DFT results

Compound; Space group; Functional; Heat of formation [eV atom⁻¹]
orthorhombic Be₃B; Pnma; r2SCAN; 0.06
tetragonal Cu₂Ge; P4/nmm; r2SCAN; 0.08
monoclinic Ba₂BiAs₅; Cm; r2SCAN; -0.75
rhombohedral Sc₅Al₂; R3̄m; r2SCAN; -0.27
triclinic C₂₀H₁₄CuO₁₀; P1̄; r2SCAN+rVV10; -0.44
Li13Sn5; P-3m1; r2SCAN; -0.44
rhombohedral La₈P₃Te₄Se; R3̄m; r2SCAN+rVV10; -1.96
monoclinic NdInVN₃; P2₁/c; r2SCAN; -1.04